Compound & Space group & Functional & Remark & Spin polarisation of a current along its best direction [%] & Largest altermagnetic splitting [eV] & Mean altermagnetic splitting [eV] \\
\hline
monoclinic Cu$_{2}$Ge$_{3}$O$_{8}$ & C2/m & r2SCAN+U & not an altermagnet & 0.00 & 0.00 & 0.000 \\